DFT results

rhombohedral NaBa3NpO6 (R-3c) | DFT (r2SCAN) | size of the spin moment per neptunium atom with spin-orbit interaction included: 1.69 μ_B | total spin magnetic moment with spin-orbit coupling: 1.88 μB per formula unit
tetragonal FePt4CuGa2 (P4/mmm) | DFT (r2SCAN) | size of the spin moment per iron atom with spin-orbit interaction included: 3.30 μ_B | total spin magnetic moment with spin-orbit coupling: 3.58 μB per formula unit
Li2AgIrCl8 (P-1) | DFT (r2SCAN) | size of the spin moment per iridium atom with spin-orbit interaction included: 0.00 μ_B | total spin magnetic moment with spin-orbit coupling: 0.00 μB per formula unit
rhombohedral Eu6TaO12 (R-3) | DFT (r2SCAN) | size of the spin moment per europium atom with spin-orbit interaction included: 5.85 μ_B | total spin magnetic moment with spin-orbit coupling: 34.87 μB per formula unit
orthorhombic MnTaV2O8 (Cmmm) | DFT (r2SCAN) | size of the spin moment per manganese atom with spin-orbit interaction included: 3.30 μ_B | size of the spin moment per vanadium atom with spin-orbit interaction included: 0.90 μ_B | total spin magnetic moment with spin-orbit coupling: 6.00 μB per formula unit
rhombohedral bismuth nickel manganese oxide (R3) | r2SCAN+U | size of the spin moment per nickel atom with spin-orbit interaction included: 1.65 μ_B | size of the spin moment per manganese atom with spin-orbit interaction included: 2.74 μ_B | total spin magnetic moment with spin-orbit coupling: 4.99 μB per formula unit
triclinic Ni7PdPt3 (P1) | DFT (r2SCAN) | size of the spin moment per nickel atom with spin-orbit interaction included: 0.89 μ_B | size of the spin moment per palladium atom with spin-orbit interaction included: 0.27 μ_B | size of the spin moment per platinum atom with spin-orbit interaction included: 0.35 μ_B | total spin magnetic moment with spin-orbit coupling: 6.97 μB per formula unit
Gd2GeI2 (P-3m1) | r2SCAN+rVV10 | size of the spin moment per gadolinium atom with spin-orbit interaction included: 7.03 μ_B
FeIrAs6 (C2/m) | DFT (r2SCAN) | size of the spin moment per iron atom with spin-orbit interaction included: 1.23 μ_B
monoclinic Na2PbPuCl8 (P2/m) | r2SCAN+U | size of the spin moment per plutonium atom with spin-orbit interaction included: 3.70 μ_B | total spin magnetic moment with spin-orbit coupling: 3.86 μB per formula unit
V2CuSn (P4/mmm) | DFT (r2SCAN) | size of the spin moment per vanadium atom with spin-orbit interaction included: 1.79 μ_B
Fr2CuMnS4 (Fddd) | r2SCAN+rVV10 | size of the spin moment per manganese atom with spin-orbit interaction included: 2.10 μ_B | total spin magnetic moment with spin-orbit coupling: 2.00 μB per formula unit
monoclinic AgPuTeSe (C2/m) | r2SCAN+rVV10 | size of the spin moment per plutonium atom with spin-orbit interaction included: 4.65 μ_B
monoclinic TlCoGaF6 (C2) | r2SCAN+U | size of the spin moment per cobalt atom with spin-orbit interaction included: 2.65 μ_B | total spin magnetic moment with spin-orbit coupling: 3.00 μB per formula unit
triclinic La3NpO7 (P-1) | r2SCAN+U | size of the spin moment per neptunium atom with spin-orbit interaction included: 1.63 μ_B | total spin magnetic moment with spin-orbit coupling: 1.86 μB per formula unit
monoclinic Tl2MnBr5 (Cm) | r2SCAN+U+rVV10 | size of the spin moment per manganese atom with spin-orbit interaction included: 3.98 μ_B | total spin magnetic moment with spin-orbit coupling: 4.01 μB per formula unit
rhombohedral Hf2MoFe3 (R-3m) | DFT (r2SCAN) | size of the spin moment per hafnium atom with spin-orbit interaction included: 0.17 μ_B | size of the spin moment per iron atom with spin-orbit interaction included: 2.44 μ_B
MgHf5Co6 (Immm) | DFT (r2SCAN) | size of the spin moment per hafnium atom with spin-orbit interaction included: 0.22 μ_B | size of the spin moment per cobalt atom with spin-orbit interaction included: 1.22 μ_B | total spin magnetic moment with spin-orbit coupling: 4.22 μB per formula unit
orthorhombic TaV5Mn6 (Cmmm) | DFT (r2SCAN) | size of the spin moment per tantalum atom with spin-orbit interaction included: 0.69 μ_B | size of the spin moment per vanadium atom with spin-orbit interaction included: 1.94 μ_B | total spin magnetic moment with spin-orbit coupling: 2.29 μB per formula unit
monoclinic Cs2Cu2NpTe4 (C2/m) | r2SCAN+rVV10 | size of the spin moment per neptunium atom with spin-orbit interaction included: 3.20 μ_B
tetragonal Cs2ReI2Cl4 (I4/mmm) | r2SCAN+rVV10 | size of the spin moment per rhenium atom with spin-orbit interaction included: 1.78 μ_B
monoclinic Cs2NpBr4Cl2 (C2/m) | r2SCAN+U | size of the spin moment per neptunium atom with spin-orbit interaction included: 2.75 μ_B
Li6Pu2O7 (P-1) | DFT (r2SCAN) | size of the spin moment per plutonium atom with spin-orbit interaction included: 3.32 μ_B
monoclinic RaFeF6 (C2/m) | r2SCAN+U | size of the spin moment per iron atom with spin-orbit interaction included: 3.27 μ_B | total spin magnetic moment with spin-orbit coupling: 4.00 μB per formula unit